formula	space group	theory	result
Cs₄H₅Se₃O₁₆As	P2₁	r2SCAN	C11 23.7 GPa; C12 14.0 GPa; C13 15.3 GPa; C22 28.2 GPa; C23 13.7 GPa; C33 29.7 GPa
Cr₄ZnCuS₈	F-43m	r2SCAN	C11 140 GPa; C12 73.2 GPa; C44 38.3 GPa
Ga₃RhCo₂Hf₃	P-62m	r2SCAN	C11 256 GPa; C12 106 GPa; C13 140 GPa; C33 169 GPa; C44 99.7 GPa
Dy₂Ru₂O₇ (dysprosium ruthenate)	Fd-3m	r2SCAN	C11 347 GPa; C12 147 GPa; C44 96.2 GPa
YNbSn	P4/nmm	r2SCAN	C11 114 GPa; C12 109 GPa; C13 60.9 GPa; C33 170 GPa; C44 51.8 GPa; C66 94.5 GPa
AuRh₄Ca₂Sb₃	P-4m2	r2SCAN	C11 132 GPa; C12 85.0 GPa; C13 113 GPa; C33 163 GPa; C44 30.0 GPa; C66 35.8 GPa
IrMo₂Ti₃	Cmmm	r2SCAN	C11 271 GPa; C12 180 GPa; C13 155 GPa; C22 291 GPa; C23 150 GPa; C33 313 GPa
Sn₃GaPt₂Sr₂	Cm	r2SCAN	C46 -1.1 GPa
Ba2NdAlO5	P21	r2SCAN	C44 25.5 GPa; C55 47.5 GPa; C66 51.4 GPa; C15 -11.4 GPa; C25 -14.4 GPa; C35 -3.2 GPa
IrEuGe₂	Cmcm	r2SCAN	C11 137 GPa; C12 63.4 GPa; C13 69.1 GPa; C22 180 GPa; C23 98.7 GPa; C33 131 GPa
ZnCu₂Pt₃	P-3m1	r2SCAN	C11 329 GPa; C12 167 GPa; C13 135 GPa; C33 359 GPa; C44 49.8 GPa; C14 43.6 GPa
BaPd2Zn3	Cmcm	r2SCAN	C11 99.3 GPa; C12 60.0 GPa; C13 43.1 GPa; C22 114 GPa; C23 65.3 GPa; C33 141 GPa
V3O2F6	P-1	r2SCAN+U	C44 33.1 GPa; C55 64.0 GPa; C66 80.3 GPa; C14 -5.2 GPa; C15 -2.0 GPa; C16 1.4 GPa
Fe3Co4Ge	P4/mmm	r2SCAN	C11 372 GPa; C12 84.0 GPa; C13 149 GPa; C33 295 GPa; C44 144 GPa; C66 75.1 GPa
Sn₂BiYO₇	Imma	r2SCAN	C44 84.2 GPa; C55 89.5 GPa; C66 96.1 GPa
Y2NiGa	P21/m	r2SCAN	C11 112 GPa; C12 59.8 GPa; C13 52.0 GPa; C22 109 GPa; C23 69.9 GPa; C33 74.5 GPa
CaSb₂O₄	P4₂/mbc	r2SCAN	C11 48.4 GPa; C12 45.9 GPa; C13 19.5 GPa; C33 96.4 GPa; C44 19.0 GPa; C66 46.0 GPa
ZrCrKS₄	Pm	r2SCAN	C44 14.7 GPa; C55 7.6 GPa; C66 36.9 GPa; C15 0.1 GPa; C25 -1.4 GPa; C35 -1.6 GPa
GaNbIr₂	P4/mmm	r2SCAN	C11 456 GPa; C12 146 GPa; C13 196 GPa; C33 407 GPa; C44 141 GPa; C66 99.0 GPa
CsC₂N₂I₃	Pmmn	r2SCAN+rVV10	C44 9.1 GPa; C55 2.6 GPa; C66 2.7 GPa
Ga₃Pd	Cmcm	r2SCAN	C44 28.8 GPa; C55 70.1 GPa; C66 13.8 GPa
SmFeGe2O7	P21/c	r2SCAN+U	C46 -2.6 GPa
MgCo₄P₈O₂₈	P1	r2SCAN+U	C11 114 GPa; C12 29.8 GPa; C13 27.5 GPa; C22 83.3 GPa; C23 50.0 GPa; C33 149 GPa
weissbergite (thallium antimony disulfide)	P-1	r2SCAN+rVV10	C45 -0.1 GPa; C46 -1.7 GPa; C56 -0.4 GPa